Calculated properties

tin in molybdenum at 900 K by r²SCAN → ΔG<sub>seg</sub> (bulk → GB) -0.810 eV, segregation energy at the most favourable site -1.173 eV, volume increase per atom of solute in solid solution 3.962 Å3
indium in ruthenium at 400 K by r²SCAN → ΔG<sub>seg</sub> (bulk → GB) -0.810 eV, segregation energy at the most favourable site -1.015 eV, volume increase per atom of solute in solid solution 5.855 Å3
Pd in Ru at 500 K by r²SCAN → ΔG<sub>seg</sub> (bulk → GB) -0.485 eV, segregation energy at the most favourable site -0.605 eV, volume increase per atom of solute in solid solution 1.196 Å3
technetium in silver at 900 K by r²SCAN → ΔG<sub>seg</sub> (bulk → GB) -0.077 eV, segregation energy at the most favourable site -0.057 eV, volume increase per atom of solute in solid solution -0.442 Å3